With PET-OMAD-S (machine-learned potential), we obtain for HfTa3N4 (Pmmm) a volume of the conventional unit cell (Z = 1) of 85.17 Å³. Calculations on TaSiAs (P4/nmm, #129) with optB86b-vdW yield a unit cell volume of 96.78 Å³ and a number of atoms in the cell of 6. With r2SCAN+D3(BJ), we obtain for GaIn3Se3S (Cm, #8) a unit cell volume (16 atoms) of 439.6 Å³. With r2SCAN+rVV10, we obtain for AlCuRu (Fmmm, #69) a volume of the conventional unit cell of 317.8 Å³, a number of atoms in the cell of 24 and a volume per atom of 13.24 Å³. Calculations on NbP (I41md) with DFT (PBE) yield a cell volume V of 127.8 Å³ and a number of atoms in the cell of 8. Calculations on Cu5Sc4Ca (P4/mmm, #123) with DFT (r2SCAN) yield a conventional cell volume of 178.2 Å³ and a number of atoms in the cell of 10. With DFT (r2SCAN), we obtain for AuK2Br5 (I4mm, #107) a unit cell volume (16 atoms) of 537.4 Å³. With DFT (r2SCAN), we obtain for ordered Cd0.5Zn0.5O (P-4m2, #115) a unit-cell volume (4 atoms) of 55.43 Å³ and a volume per atom of 13.86 Å³. Calculations on Ni2AlRu3 (P3m1, #156) with hybrid DFT (HSE06) yield a unit cell volume (Z = 1) of 75.08 Å³. Calculations on U2CeSe6 (C2/m, #12) with r2SCAN+rVV10 yield a unit-cell volume (Z = 2) of 560.5 Å³. Calculations on SnAg4Ni (C2/m, #12) with DFT (r2SCAN) yield a unit-cell volume (Z = 2) of 204.3 Å³. Calculations on InCuCl4 (P2/m, #10) with PBE+D3(BJ) yield a unit cell volume (Z = 1) of 137.8 Å³ and a volume per atom of 22.96 Å³. With PBE+U, we obtain for Al12PtGd2 (P4/nbm, #125) a unit-cell volume of 583.8 Å³ and a number of formula units Z of 2. Calculations on NbV3N4 (Pm-3m, #221) with PET-OMat-S (machine-learned potential) yield a unit cell volume (8 atoms) of 76.02 Å³ and a volume per atom of 9.503 Å³. With PET-MAD-S 1.6 (machine-learned potential), we obtain for SnSi5C3Ge3 (P3m1) a unit cell volume of 195.7 Å³ and a number of atoms in the cell of 12. Calculations on Al3CuY2 (P63/mmc, #194) with DFT (r2SCAN) yield a unit-cell volume of 230.6 Å³ and a number of atoms in the cell of 12.